crystal & symmetry & functional & γ [mJ/(mol K²)] \\
\hline
D019 Fe$_{3}$Ge & - & PBEsol+DMFT & 93.24 \\
A15 V3Sn & Pm-3n & PBEsol+DMFT & 20.436 \\